Calculated properties

* PdSe₂O₅ (C2/c): r2SCAN+rVV10 bulk modulus B0 28 GPa
* Mg₂CaBa₈ (Immm): r²SCAN bulk modulus B0 10 GPa